* Na2H2Cl3F in No. 6: PBEsol (remark: doubtful: the cell and its end members may not have kept one structure) enthalpy of mixing ΔH_mix from the Pnnm end members NaHF2 and NaHCl2 18.20 meV/atom